Computed values

Calculations on SrCaTl6 (space group P4/mmm) with DFT-r2SCAN yield a magnetic moment per formula unit of 0.00 μB.
With PBE+U, we obtain for Mn9Zn2CuO16 (space group C2, monoclinic) (remark: another spin order may be lower) a net magnetic moment of 4.00 μB per formula unit.
With DFT-r2SCAN, we obtain for Sn2Pd3Th3Ge (space group P6_3mc, hexagonal) a magnetic moment of 0.00 μB per formula unit.
With DFT-HSE06, we obtain for Ir10CrTa (space group C2/m, monoclinic) (remark: another spin order may be lower) a total magnetic moment per formula unit of 0.90 μB.
Calculations on CrSbF6 (space group R-3, rhombohedral) with TM (remark: another spin order may be lower) yield a magnetic moment of 3.00 μB per formula unit.
With HSE06+D3, we obtain for BeZn2H2F4 (space group C2, monoclinic) a magnetic moment per formula unit of 0.00 μB.
With DFT-r2SCAN, we obtain for Ni6B5 (space group Cmcm, orthorhombic) a net moment of 0.00 μB/formula unit.
With DFT-PBEsol, we obtain for spinel Ti2MgO4 a net magnetic moment of 0.33 μB per formula unit.
Calculations on ScVO3 (space group Pnma) with DFT-HSE06 yield a net moment per formula unit of 0.00 μB.
With r²SCAN+rVV10, we obtain for C28H22CuN8O6 (space group P-1, triclinic) a net moment of 1.00 μB per formula unit.
With DFT-r2SCAN, we obtain for Pd3Ba2Ge (space group R-3m, rhombohedral) a total spin moment of 0.00 μB/formula unit.
With DFT-r2SCAN, we obtain for PdRuLa2 (space group Amm2, orthorhombic) a net moment of 0.00 μB per formula unit.